Calculated properties

Crystal  Space group  Method  Conventional cell volume (14 atoms) [Å³]
orthorhombic Co<sub>2</sub>Fe<sub>3</sub>B<sub>2</sub>  Cmmm  r²SCAN  134.1